First-principles data

B3PW91 gives Sn₂SiGeO₈ (I4̄m2, no. 119) a calculated minimum direct band gap of 3.831 eV.
HSE06 gives Ga₂MgSiO₆ (I4/m, no. 87) a calculated minimum direct band gap of 1.978 eV.
SCAN+rVV10 gives α-LiIO₃ (-0.8% biaxial strain in the (0001) plane) a calculated minimum direct band gap of 3.975 eV.
HSE06 gives In5P4Sb (Cm) a calculated minimum direct band gap of 0.737 eV.